Calculated properties

[r2SCAN+rVV10] MgBeSbN3 (P21): cell volume (Z = 2) = 136.6 Å³
[HSE06] Lu1 Mo1 O4 (P-1): conventional cell volume (12 atoms) = 157.2 Å³
[r2SCAN+rVV10] Ag1 F3 Mg1 (Pnma): cell volume (Z = 4) = 233.6 Å³
[r2SCAN+rVV10] Ge1 In2 S5 (Imm2): unit cell volume = 391.5 Å³, number of atoms in the cell = 16, volume per atom = 24.47 Å³
[SevenNet-l3i5+D3(BJ) (machine-learned potential)] Y4Bi2NbSbO14 (C2/m): unit cell volume = 615.5 Å³, number of atoms in the cell = 44
[r2SCAN+rVV10] Bi1 O1 S1 (P1): unit-cell volume (Z = 16) = 940.8 Å³
[MACE-MPA-0 (machine-learned potential)] Al1 As1 Ga1 N1 (P3m1): unit cell volume = 66.61 Å³, number of formula units Z = 1
[HSE06] ordered Sn0.4Si0.1Ge0.5 (Cm): unit-cell volume (20 atoms) = 541.0 Å³